Task: estimate the r2SCAN meta-GGA result for Ba4SrSb3O12 (space group Im-3m).
Answer: shear modulus 73.3 GPa, Young's modulus 184 GPa, Poisson ratio 0.26, density 6.46 g/cm³, hydrostatic bulk modulus 127 GPa and universal anisotropy index 0.15

Task: estimate the r2SCAN meta-GGA result for Bi$_{2}$ZrHf$_{3}$P$_{2}$ (space group P3m1).
Answer: shear modulus 68.8 GPa, Young's modulus 173 GPa, Poisson ratio 0.26, density 10.7 g/cm³, hydrostatic bulk modulus 118 GPa and universal anisotropy index 0.61

Task: estimate the r2SCAN meta-GGA result for La3ScMg (space group C2/m).
Answer: shear modulus 15.4 GPa, Young's modulus 38.3 GPa, Poisson ratio 0.24, density 5.08 g/cm³, hydrostatic bulk modulus 24.6 GPa and universal anisotropy index 2.8

Q: What does r2SCAN+rVV10 give for stibioclaudetite (SbAsO3) (space group P21/c)?
A: The shear modulus is 19.0 GPa, the Young's modulus is 45.2 GPa, the Poisson ratio is 0.19, the density is 5.12 g/cm³, the hydrostatic bulk modulus is 24.3 GPa and the universal anisotropy index is 0.39.

Q: What does r2SCAN meta-GGA give for TlGa$_{3}$B$_{4}$O$_{12}$ (space group R-3)?
A: The shear modulus is 90 GPa and the Young's modulus is 234 GPa.

Q: What does r2SCAN+U give for TiWO5 (space group C2)?
A: The shear modulus is 77 GPa and the Young's modulus is 197 GPa.

Task: estimate the r2SCAN meta-GGA result for Ga$_{4}$IrRh$_{3}$Y$_{2}$ (space group P-4m2).
Answer: shear modulus 32.3 GPa, Young's modulus 89.9 GPa, Poisson ratio 0.39, density 8.94 g/cm³, hydrostatic bulk modulus 140 GPa and universal anisotropy index 0.29

Q: What does r2SCAN meta-GGA give for BaAuIn2Ge (space group I4mm)?
A: The shear modulus is 26.3 GPa, the Young's modulus is 68.2 GPa, the Poisson ratio is 0.30, the density is 8.14 g/cm³, the hydrostatic bulk modulus is 56.1 GPa and the universal anisotropy index is 0.31.

Q: What does r2SCAN meta-GGA give for Gd$_{4}$Ba$_{3}$O$_{9}$ (space group R3)?
A: The shear modulus is 44.0 GPa, the Young's modulus is 116 GPa, the Poisson ratio is 0.32, the density is 6.94 g/cm³, the hydrostatic bulk modulus is 105 GPa and the universal anisotropy index is 0.32.

Q: What does r2SCAN meta-GGA give for In$_{4}$Pt$_{4}$La$_{3}$ (space group Immm)?
A: The shear modulus is 21.4 GPa, the Young's modulus is 59.8 GPa, the Poisson ratio is 0.40, the density is 10.7 g/cm³, the hydrostatic bulk modulus is 97.4 GPa and the universal anisotropy index is 3.4.

Task: estimate the DFT (PBEsol) result for Al$_{8}$Fe$_{7}$ (space group C222$_{1}$).
Answer: shear modulus 66 GPa and Young's modulus 171 GPa

Measurements on Er2SiO5 (C2/c) find a density of 6.8 g/cm³.
Q: What does r2SCAN meta-GGA give for X1-erbium monosilicate?
A: The shear modulus is 60.3 GPa, the Young's modulus is 159 GPa, the Poisson ratio is 0.32, the density is 7.57 g/cm³, the hydrostatic bulk modulus is 140 GPa and the universal anisotropy index is 1.1.

Q: What does r2SCAN meta-GGA give for LuBiS3 (space group Pnma)?
A: The shear modulus is 30 GPa and the Young's modulus is 77 GPa.

Q: What does r2SCAN+U give for Sn$_{3}$MnBa$_{4}$O$_{12}$ (space group Im-3m)?
A: The shear modulus is 106 GPa, the Young's modulus is 261 GPa, the Poisson ratio is 0.23, the density is 7.06 g/cm³, the hydrostatic bulk modulus is 160 GPa and the universal anisotropy index is 0.01.

Q: What does r2SCAN+U give for quadruple perovskite Mn$_{4}$Cu$_{3}$TmO$_{12}$?
A: The shear modulus is 108 GPa, the Young's modulus is 280 GPa, the Poisson ratio is 0.29, the density is 6.76 g/cm³, the hydrostatic bulk modulus is 223 GPa and the universal anisotropy index is 0.01.

Q: What does r2SCAN meta-GGA give for Y2ScIn9 (space group P4/mmm)?
A: The shear modulus is 27.1 GPa, the Young's modulus is 70.9 GPa, the Poisson ratio is 0.31, the density is 7.26 g/cm³, the hydrostatic bulk modulus is 61.5 GPa and the universal anisotropy index is 0.01.